We ran DFT-PBE on CrMnO3 (No. 146) and found that its unit cell volume (hexagonal axes, 30 atoms) is 296.6 Å³.
We ran DFT-r2SCAN on stannic sulfide (No. 136) and found that its unit cell volume (6 atoms) is 141.1 Å³.
When LaZnSi (No. 109) is calculated with MACE-MPA-0 (machine-learned potential), the unit cell volume (Z = 4) is 268.9 Å³.
When Mo2RuCu (Fm-3m) is calculated with DFT-PBEsol, the unit cell volume is 225.4 Å³ and the number of atoms in the cell is 16.